{"compound": "Si: silicon with 1 Au, 2 C and 2 H added, and 2 Si removed, structure 0abe3f", "method": "PBEsol", "energy difference ΔE with respect to the starting configuration [eV]": -3.30}
{"compound": "SiC: 4H-SiC with 2 N and 1 O added, and 1 C and 1 Si removed, in charge state −1, structure 86ce90", "method": "PBEsol", "energy difference ΔE with respect to the starting configuration [eV]": -0.72}
{"compound": "HfO2: monoclinic HfO2 with 2 Ta added, and 2 Hf and 1 O removed, in charge state +2, structure b38d76", "method": "PBEsol", "energy difference ΔE with respect to the starting configuration [eV]": 0.27}
{"compound": "SiO2: α-quartz with 2 N, 1 P and 1 H added, and 1 O and 1 Si removed, in charge state +1, structure fa58e4", "method": "PBEsol", "energy difference ΔE with respect to the starting configuration [eV]": -1.69}